DFT results

[r²SCAN+rVV10 with HSE06 band edges] Ca₂ZnN₂ (001) deposited on TaON (100): valence band lineup (film measured from the substrate) = 2.24 eV, conduction band lineup (film measured from the substrate) = 0.761 eV
[r2SCAN] tetragonal CoNi₄Rh₄ (space group I4/mmm): 3d-projected electron count per Co site in the occupied bands = 7.6, Co 3d-band center vs. EF (occupied states) = -3.05 eV, 3d-projected electron count per Ni site in the occupied bands = 8.7, Ni 3d-band center vs. EF (occupied states) = -2.12 eV, 4d-projected electron count per Rh site in the occupied bands = 8.3, Rh 4d-band center vs. EF (occupied states) = -2.95 eV
[r2SCAN] trigonal Ba₂Sr₃CaMg₂Si₄O₁₆ (space group P3m1): average Bader charge of Ba = 1.62 e, average Bader charge of Sr = 1.62 e, average Bader charge of Ca = 1.63 e, average Bader charge of Mg = 1.77 e, average Bader charge of Si = 3.30 e, average Bader charge of O = -1.65 e
[r²SCAN+U] monoclinic KPb₂PuBr₈ (space group P2/m): 5f-projected electron count per Pu site in the occupied bands = 5.2, DOS-weighted average of E − E_VBM over occupied Pu 5f states = -0.58 eV, 4p-projected electron count per Br site in the occupied bands = 5.4, DOS-weighted average of E − E_VBM over occupied Br 4p states = -1.80 eV
[r²SCAN+rVV10] orthorhombic C₂H₆AlBr₃Te (space group Pbcm): DOS-weighted average of E − E_VBM over occupied Te 5s states = -10.16 eV, 5p-projected electron count per Te site in the occupied bands = 3.6, DOS-weighted average of E − E_VBM over occupied Te 5p states = -2.10 eV, 4p-projected electron count per Br site in the occupied bands = 5.4, DOS-weighted average of E − E_VBM over occupied Br 4p states = -1.62 eV
[HSE06] a-O-La-Al (20 at.% La and 20 at.% Al, balance O), Nb substitutional on Al (Nb_Al), averaged over sites (remark: this method failed its lab check; a learned potential made the glass): Anderson effective correlation energy U for the +1 charge state = 0.64 eV, Anderson effective correlation energy U for the 0 charge state = 0.61 eV
[r²SCAN+U] monoclinic Mg₂V₃O₈ (space group C2/m): mean on-site force constant Φii of Mg = 118 N/m, mean on-site force constant Φii of V = 384 N/m, mean on-site force constant Φii of O = 226 N/m
[r²SCAN+rVV10 with HSE06 band edges] film of Al (110) on Sc₂O₃ (110) (remark: this method failed a lab check: a barrier's change between two metals on one substrate): n-type Schottky barrier = 1.18 eV, p-type Schottky barrier = 4.51 eV
[r²SCAN+U] monoclinic Rb₄Fe₂O₅ (space group C2/c): E above hull = 0.0 meV/atom, theoretical density = 4.04 g/cm3
[r²SCAN+rVV10] CsAuPaTe3 (space group Cmcm): E above hull = 0.0 meV/atom, cohesive energy per atom = 4.16 eV atom⁻¹, theoretical density = 7.35 g/cm3, ΔEf with SOC = -0.988 eV atom⁻¹
[r²SCAN+rVV10 with HSE06 band edges] orthorhombic Sr₂ZnP₂ (space group Ibam), Li substitutional on Sr (Li_Sr), growth conditions most conducive to defect formation: defect formation energy with EF halfway between the VBM and CBM = 0.89 eV
[r²SCAN+rVV10] tetragonal MoO₂ (001) on top of Ti₂Se (100): ideal work of separation = 3.58 J m⁻², shortest interfacial contact distance = 1.93 Å, V_CPD = 0.87 eV
[r²SCAN+rVV10] LaMg (110) on top of CoSn (10-10): ideal work of separation = 2.52 J m⁻², shortest interfacial contact distance = 2.17 Å, V_CPD = -1.09 eV
[optB86b-vdW] TaRhCo4 (space group F-43m): formation energy per atom = -0.18 eV atom⁻¹
[r²SCAN+rVV10] K₃As (10-10) on top of Cu₂O (111), coincidence cell 2: ideal work of separation = 1.07 J m⁻², shortest interfacial contact distance = 2.36 Å, potential step due to the interface dipole = -3.45 eV
[r²SCAN with HSE06 band edges] triclinic Cs₃LiTi₇O₁₆ (space group P1), Ce substitutional on Li (Ce_Li) (remark: further charges may be stable): ε(+3/+2) − Ev = 3.00 eV, Ec − ε(+3/+2) = 1.55 eV, ε(+2/+1) − Ev = 4.38 eV, Ec − ε(+2/+1) = 0.18 eV